- cubic Al₅Bi₃O₁₂ (space group Ia3̄d, no. 230): DFT (r2SCAN) Fröhlich polaron coupling constant αe of conduction-band electrons 4.74, Eb of the large electron polaron 287.3 meV, mp* (large electron polaron) 7.856 m_0, Fröhlich coupling constant for holes 3.63, hole Fröhlich polaron binding energy E_pol 216.0 meV, effective mass of the large hole polaron 3.036 m_0